DFT results

FeGa4 in P4/mmm was studied in LDA (remark: other calculations of this phase find no net moment), where its M_tot equals 1.15 μB per formula unit.
Within r2SCAN, Hf3Zr4TiO16 in I-4m2, No. 119 is found to have a M_tot of 0.00 μB per formula unit.
Within r2SCAN, Ti2TaO2N3 in Cmcm is found to have a M_tot of 0.00 μB per formula unit.
Sr5InAl2 in I4/mcm, No. 140 was studied in r2SCAN, where its M_tot equals 0.42 μB per formula unit.
Within LDA, rutile VO2 in P42/mnm is found to have a M_tot of 0.94 μB per formula unit.
Within r2SCAN+U, AgWF8 in P4/nmm is found to have a M_tot of 0.00 μB per formula unit.
Within PBE, VPdSi in P-62m, No. 189 (remark: not the ground state) is found to have a M_tot of 1.22 μB per formula unit.
Within r2SCAN+rVV10, NiAs-type MgTe in P6_3/mmc, No. 194 is found to have a M_tot of 0.00 μB per formula unit.